Task: estimate the PBEsol result for PbSb2O6-type CaSb2O6 in P-31m.
Answer: volume of the unit cell (9 atoms) 120.9 Å³